Calculations on YCo in Cmcm (at the lattice parameters of YAl) with PBEsol+DMFT yield a largest lasting moment of a d shell in the paramagnet of 0.437 μB, a largest instantaneous moment of a d shell of 1.490 μB and a mass enhancement of the quasiparticles of 1.714.